[r2SCAN meta-GGA] Nb₂AgLaO₇ [I-4m2]: formation energy = -2.8 eV/atom
[r2SCAN meta-GGA] PbCdBa [P-6m2]: formation energy = -0.6 eV/atom
[r2SCAN+rVV10] Cu₂SeS₄ [P2₁]: formation energy = -0.1 eV/atom
[r2SCAN meta-GGA] SrPt3Be2 [P6/mmm]: formation energy = -0.9 eV/atom
[DFT (PBEsol)] PbCdSSe [R3m]: formation energy = -0.5 eV/atom
[r2SCAN+rVV10] CrIn₃Te₅ [P3m1]: formation energy = -0.4 eV/atom
[DFT (PBEsol)] Tc₃MoZr₂ [R-3m]: formation energy = -0.3 eV/atom
[r2SCAN+rVV10] hafnium(IV) selenite [P-3]: formation energy = -1.8 eV/atom
[r2SCAN meta-GGA] Al₅CuLa₃ [P-62m]: formation energy = -0.4 eV/atom
[HSE06 hybrid DFT] Pb4Al2O7 [P-3m1]: formation energy = -1.8 eV/atom
[r2SCAN+U] GaFeBeO₄ [P2₁/m]: formation energy = -2.2 eV/atom
[DFT (PBE)] Eu₂O₂HCl [C2/m]: formation energy = -2.3 eV/atom
[vdW-DF3-opt2] PbGe₃Te₄ [R3m]: formation energy = -0.2 eV/atom
[DFT (PBE)] Ir₂Ru₃Sc₈ [Pm-3m]: formation energy = -0.6 eV/atom
[r2SCAN meta-GGA] Ti₂Na₂Sb₂O [I4/mmm]: formation energy = -1.3 eV/atom
[vdW-DF-cx] Ti₂NaS₄ [R3m]: formation energy = -1.4 eV/atom